We ran r²SCAN+rVV10 on C12H12CuN2O7S (space group P-1) and found that its formation energy relative to the convex hull is 204 meV/atom, its cohesive energy is 4.95 eV per atom and its density ρ is 1.97 g cm⁻³.
We ran r2SCAN on Ba$_{3}$La$_{2}$Ti$_{2}$Nb$_{2}$O$_{15}$ (space group P$\bar{3}$m1, No. 164) and found that its ΔE(VB1–VB2) is 0.00 eV.
We ran r2SCAN on Ba6Ag3O (space group Cmc21) and found that its atomic volume is 42.0 Å³/atom.
We ran r2SCAN on Ca$_{3}$Cd$_{2}$O$_{5}$ (space group C2/m, No. 12) and found that its n-type DOS effective mass is 0.34 m_0, its conduction band effective density of states N$_{c}$ at 300 K is 5e+18 cm^-3, its energy separation between the two lowest conduction bands is 1.89 eV, its effective mass of a hole (m*$_{h}$) is 1.9 m_0, its m*$_{DOS}$,h is 7.4 m_0 and its VB effective density of states at 300 K is 5e+20 cm^-3.
When C$_{14}$H$_{14}$B$_{2}$N$_{2}$O$_{12}$Pt (space group P$\bar{1}$, No. 2) (under 1.5 GPa pressure) is calculated with r²SCAN+D3(BJ), the longest C–neighbour distance in the first coordination sphere is 1.578 angstrom.
We ran r2SCAN on La$_{2}$AuGa$_{3}$ (space group Pmm2, No. 25) and found that its 44 component of the elastic stiffness tensor in Voigt notation is 43.4 GPa, its 55 component of the elastic stiffness tensor in Voigt notation is 30.3 GPa and its 66 component of the elastic stiffness tensor in Voigt notation is 37.1 GPa.
We ran r2SCAN on Fe$_{2}$Pt$_{3}$Al (space group Cmmm, No. 65) (remark: metallic, and in good metals electrons carry most of the heat) and found that its B/G is 2.30, its P-wave velocity V$_{P}$ is 4.85 km/s, its transverse sound velocity is 2.54 km/s, its mean sound speed is 2.84 km/s, its T$_{Debye}$ is 351 K and its κ$_{L}$,min is 0.95 W m⁻¹ K⁻¹.
We ran r2SCAN on Li4PdCrO6 (space group C2) and found that its n-type DOS effective mass is 8.6 m_0, its conduction band effective density of states N$_{c}$ at 300 K is 6.4e+20 cm^-3, its ΔE to next CB (same spin) is 1.20 eV, its E$_{CBM}$(opposite spin) − E$_{CBM}$ is 1.13 eV, its effective mass of a hole (m*$_{h}$) is 6.4 m_0 and its m*$_{DOS}$,h is 8.2 m_0.